Simulation summary

| Crystal | Space group | Case | Functional | Result | expt. |
|---|---|---|---|---|---|
| Mo4WAl | C2/m | - | PBEsol+DMFT | linear specific heat coefficient γ 8.292 mJ/(mol K²) | - |
| YNi2P2 | I4/mmm | - | r²SCAN | convex hull distance ΔE_hull 0.0 meV/atom; atomization energy per atom 5.13 eV per atom; DOS at the Fermi level 0.30 per eV per atom; γ_band 3.55 mJ/(mol K²); mass density 6.40 g/cm3 | - |
| Mn4Rh2As3 | Amm2 | - | r²SCAN | convex hull distance ΔE_hull 10 meV/atom; atomization energy per atom 4.07 eV per atom; DOS at the Fermi level 0.38 per eV per atom; γ_band 8.01 mJ/(mol K²); mass density 7.89 g/cm3 | - |
| MnPt2Cu3 | Fddd | - | r²SCAN | convex hull distance ΔE_hull 72 meV/atom; atomization energy per atom 4.67 eV per atom; DOS at the Fermi level 0.33 per eV per atom; γ_band 4.62 mJ/(mol K²); mass density 13.2 g/cm3; heat of formation with spin-orbit effects included -0.273 eV per atom | - |
| CsNO3 | Pmmn | - | a learned potential, harmonic, at constant volume, on a structure that the potential relaxed and DFT didn't | harmonic vibrational heat capacity at T = 298 K using a machine-learning force field (MLFF) 84.5 J/(mol K) | - |
| NiZnAs | P4/nmm | (001)-oriented surface, 11.0-Å-thick slab | PBEsol+DMFT | linear specific heat coefficient γ 6.132 mJ/(mol K²) | - |
| Pd6PtZn | P4/mmm | - | r²SCAN | convex hull distance ΔE_hull 22 meV/atom; atomization energy per atom 4.15 eV per atom; DOS at the Fermi level 1.32 per eV per atom; γ_band 24.80 mJ/(mol K²); mass density 12.63 g/cm3; heat of formation with spin-orbit effects included -0.181 eV per atom | - |
| RhBi2 | Pnnm | - | r2SCAN+rVV10 | convex hull distance ΔE_hull 12 meV/atom; atomization energy per atom 3.86 eV per atom; DOS at the Fermi level 0.30 per eV per atom; γ_band 2.13 mJ/(mol K²); mass density 11.78 g/cm3; heat of formation with spin-orbit effects included -0.168 eV per atom | RhBi2 (α, P21/c): density = 11.86 g/cm³ (pycnometric) |
| PuRh2Si2 | I4/mmm | - | r²SCAN | convex hull distance ΔE_hull 0.0 meV/atom; atomization energy per atom 5.74 eV per atom; DOS at the Fermi level 0.52 per eV per atom; γ_band 6.10 mJ/(mol K²); mass density 10.14 g/cm3; heat of formation with spin-orbit effects included -1.046 eV per atom | - |
| AgAuF6 | R-3 | - | r²SCAN | vibrational entropy S_vib at T = 50 K 42.4 J/(mol K); vibrational entropy S_vib at T = 100 K 96.0 J/(mol K); vibrational entropy S_vib at T = 200 K 185.6 J/(mol K); vibrational entropy S_vib at T = 298 K 250.4 J/(mol K); vibrational entropy S_vib at T = 600 K 379.2 J/(mol K); vibrational entropy S_vib at T = 1000 K 478.4 J/(mol K) | - |
| MgPd2Zn5 | Pbam | - | r²SCAN | convex hull distance ΔE_hull 46 meV/atom; atomization energy per atom 2.53 eV per atom; DOS at the Fermi level 0.28 per eV per atom; γ_band 5.36 mJ/(mol K²); mass density 8.14 g/cm3 | - |
| DyGa | Cmcm | - | r²SCAN | molar heat capacity at constant volume at 50 K 22.8 J/(mol K); molar heat capacity at constant volume at 100 K 39.2 J/(mol K); molar heat capacity at constant volume at 200 K 46.8 J/(mol K); molar heat capacity at constant volume at 298 K 48.4 J/(mol K); molar heat capacity at constant volume at 600 K 49.6 J/(mol K); molar heat capacity at constant volume at 1000 K 49.8 J/(mol K) | - |
| BaCo2Ge2 | I4/mmm | - | PBEsol+DMFT | linear specific heat coefficient γ 5.300 mJ/(mol K²) | - |
| SrPt(BO3)2 | R-3 | - | r²SCAN | molar heat capacity at constant volume at 50 K 25 J/(mol K); molar heat capacity at constant volume at 100 K 64 J/(mol K); molar heat capacity at constant volume at 200 K 120 J/(mol K); molar heat capacity at constant volume at 298 K 156 J/(mol K); molar heat capacity at constant volume at 600 K 211 J/(mol K); molar heat capacity at constant volume at 1000 K 233 J/(mol K) | - |
| Cr3Ga | Fm-3m | - | r²SCAN | convex hull distance ΔE_hull 21 meV/atom; atomization energy per atom 3.38 eV per atom; DOS at the Fermi level 0.16 per eV per atom; γ_band 1.48 mJ/(mol K²); mass density 6.91 g/cm3 | - |
| Cu4AuSb | F-43m | - | r²SCAN | convex hull distance ΔE_hull 108 meV/atom; atomization energy per atom 3.51 eV per atom; DOS at the Fermi level 0.19 per eV per atom; γ_band 2.70 mJ/(mol K²); mass density 11.05 g/cm3; heat of formation with spin-orbit effects included 0.082 eV per atom | - |